{"formula": "HgO2", "sg": "C2/m", "xc": "r2SCAN+rVV10", "formation energy [eV/atom]": 0.00}
{"formula": "ZnGeSb₂", "sg": "Pmma, No. 51", "case": "(101) surface", "xc": "r2SCAN+rVV10", "surface energy σ [J/m2]": 0.68}
{"formula": "LaAgGa₂Al", "sg": "I4̄m2, No. 119", "xc": "r2SCAN", "elastic stiffness constant C33 [GPa]": 148.0, "elastic stiffness constant C44 [GPa]": 63.27, "Poisson's ratio (Voigt–Reuss–Hill average)": 0.236, "polycrystalline longitudinal sound velocity [km s⁻¹]": 4.806, "transverse elastic wave velocity in the polycrystal [km s⁻¹]": 2.824, "Debye temperature Θ_D from the average sound velocity [K]": 340.8}
{"formula": "Tc(SO₄)₂", "sg": "C2/c, No. 15", "xc": "r2SCAN+rVV10", "magnetic moment [μB/atom]": 0.00}
{"formula": "xilingolite (Pb₃Bi₂S₆)", "xc": "r2SCAN shifted to the HSE06 gap with spin–orbit coupling", "calculated absorption onset relative to the band gap [eV]": 0.36, "optical absorption edge at 10 μm⁻¹ (direct transitions only) [eV]": 1.58, "α at 589 nm (direct transitions only) [per μm]": 29, "theoretical maximum power conversion efficiency of a 0.5 μm thick solar cell from direct absorption [%]": 12.0}
{"formula": "Li4FeHfO6", "sg": "C2", "xc": "r2SCAN+U", "magnetic moment [μB/atom]": 0.00}
{"formula": "MnSe₅", "sg": "P2/m, No. 10", "xc": "r2SCAN+rVV10", "electron effective mass at 17° from the a axis [m₀]": 0.41, "b-axis electron effective mass [m₀]": 0.43, "m_e* (17° from c*) [m₀]": 2.5}
{"formula": "TaNiOs", "sg": "P63/mmc", "xc": "r2SCAN", "magnetic moment [μB/atom]": 0.00}